r2SCAN run on ZrP2 [#62] finished: CIELAB lightness L* = 74, redness (a*) = 0.00, yellowness (b*) = -3, CIELAB chroma = 3
r2SCAN run on SrAuGe [#194] finished: CIELAB lightness L* = 78, redness (a*) = -2, yellowness (b*) = -3, CIELAB chroma = 3
r2SCAN run on LaCuAl4Ge2 [#166] finished: CIELAB lightness L* = 77, redness (a*) = -1, yellowness (b*) = 1, CIELAB chroma = 2
r2SCAN run on Rh12Si5 [#87] finished: CIELAB lightness L* = 81, redness (a*) = 0.00, yellowness (b*) = 6, CIELAB chroma = 6